{"formula": "AlY2Si2", "sg": "Immm", "xc": "vdW-DF3-opt1", "cell volume V [Å³]": 200.2, "number of atoms in the cell": 10}
{"formula": "MgGePb2N4", "sg": "C2", "xc": "optB88-vdW", "cell volume V [Å³]": 260.0, "number of formula units Z": 2}
{"formula": "Sc2CoRuC4", "sg": "P-4m2", "xc": "r2SCAN+rVV10", "cell volume V [Å³]": 86.03, "number of formula units Z": 1}
{"formula": "TiRa2O4", "sg": "Pnma", "xc": "HSE", "cell volume V (28 atoms) [Å³]": 529.2}
{"formula": "Pt3Ti2Mg", "sg": "P4/mmm", "xc": "GGA-PBEsol", "cell volume V (Z = 1) [Å³]": 90.79}
{"formula": "PbRhIrSc3", "sg": "P4mm", "xc": "GGA-PBEsol", "cell volume V [Å³]": 112.6, "number of atoms in the cell": 6}
{"formula": "Li2KSbSe4", "sg": "I-42m", "xc": "mBEEF", "cell volume V (Z = 2) [Å³]": 446.9}
{"formula": "Cr2WNbN2", "sg": "P4/nmm", "xc": "r²SCAN", "cell volume V [Å³]": 130.1, "number of atoms in the cell": 12}
{"formula": "Sr3Sb5", "sg": "P-1", "xc": "r2SCAN+rVV10", "cell volume V [Å³]": 529.3, "number of formula units Z": 2, "volume per atom [Å³]": 33.08}
{"formula": "tetragonal thallium monosulfide", "sg": "I4/mcm", "xc": "rVV10", "cell volume V (16 atoms) [Å³]": 434.1, "volume per atom [Å³]": 27.13}
{"formula": "Al3NiPtCo", "sg": "Amm2", "xc": "GGA-PBEsol", "cell volume V [Å³]": 150.4, "number of formula units Z": 2}
{"formula": "HgGeO3", "sg": "R-3c", "xc": "HSE", "cell volume V (hexagonal axes, 30 atoms) [Å³]": 318.8}
{"formula": "Bi2Ag3CuO6", "sg": "Pc", "xc": "r²SCAN", "cell volume V (24 atoms) [Å³]": 354.5}
{"formula": "gallium(II) oxide", "sg": "Pnnm", "xc": "r2SCAN+rVV10", "cell volume V [Å³]": 119.4, "number of formula units Z": 4}
{"formula": "Cs4HTeBr", "sg": "I4mm", "xc": "r2SCAN+rVV10", "cell volume V (14 atoms) [Å³]": 614.3}
{"formula": "CuNi15Co4", "sg": "P4/mmm", "xc": "r²SCAN", "cell volume V [Å³]": 212.8, "number of atoms in the cell": 20, "volume per atom [Å³]": 10.64}
{"formula": "HoTi31C31H", "sg": "Cm", "xc": "r²SCAN", "cell volume V (Z = 2) [Å³]": 1317}
{"formula": "V10Ge6N", "sg": "P-31m", "xc": "r²SCAN", "cell volume V [Å³]": 226.3, "number of atoms in the cell": 17}
{"formula": "dilithium peroxide", "sg": "P42/mnm", "xc": "r²SCAN", "cell volume V [Å³]": 76.13, "number of atoms in the cell": 8}
{"formula": "Ge4S2TeSe", "sg": "Pm", "xc": "rVV10", "cell volume V [Å³]": 200.2, "number of atoms in the cell": 8}
{"formula": "CrVB2O6", "sg": "R-3", "xc": "r2SCAN+U", "cell volume V (hexagonal axes, 30 atoms) [Å³]": 265.2}
{"formula": "RhCo5Ni", "sg": "R3m", "xc": "PET-OMat-S (machine-learned potential)", "cell volume V (hexagonal axes, 21 atoms) [Å³]": 240.2}
{"formula": "SiGe", "sg": "Pmma", "xc": "GGA-PBE", "cell volume V [Å³]": 87.74, "number of formula units Z": 2, "volume per atom [Å³]": 21.94}
{"formula": "lanthanum(III) tungstate", "sg": "C2/c", "xc": "r²SCAN", "cell volume V [Å³]": 1034, "number of atoms in the cell": 68}
{"formula": "In2MgGeN4", "sg": "I-42m", "xc": "AM05", "cell volume V [Å³]": 221.6, "number of atoms in the cell": 16}
{"formula": "Al5In2As4Sb3", "sg": "R3m", "xc": "PET-OMat-S (machine-learned potential)", "cell volume V (hexagonal axes, 42 atoms) [Å³]": 1173, "volume per atom [Å³]": 27.92}
{"formula": "Ca2Ir3Be", "sg": "R-3m", "xc": "r²SCAN", "cell volume V (hexagonal axes) [Å³]": 301.0, "number of atoms in the cell": 18}
{"formula": "AuAgIn", "sg": "R3m", "xc": "GGA-PBEsol", "cell volume V (hexagonal axes, 9 atoms) [Å³]": 168.0, "volume per atom [Å³]": 18.67}
{"formula": "Ni3Ta8C", "sg": "P422", "xc": "r²SCAN", "cell volume V (12 atoms) [Å³]": 178.0}
{"formula": "CuBa2O2ClBr", "sg": "Fmm2", "xc": "LDA", "cell volume V [Å³]": 546.8, "number of formula units Z": 4}
{"formula": "tungsten sulfide selenide", "sg": "P-6m2", "xc": "r2SCAN+rVV10", "cell volume V [Å³]": 116.2, "number of formula units Z": 2}
{"formula": "SrCF", "sg": "C2/m", "xc": "HSEsol", "cell volume V (12 atoms) [Å³]": 206.8}